DFT results

G₀W₀@r2SCAN gives monoclinic Cd₄(NO₃)F₇ (space group C2/m, monoclinic) a calculated G₀W₀ quasiparticle band gap of 4.32 eV. G₀W₀@r2SCAN predicts that orthorhombic lead zirconium oxide PbZrO₄ (space group Cmmm, orthorhombic) has a calculated G₀W₀ quasiparticle band gap of 2.63 eV. G₀W₀@r2SCAN gives AlAsSe3 (space group Cmc21) a calculated G₀W₀ quasiparticle band gap of 1.57 eV.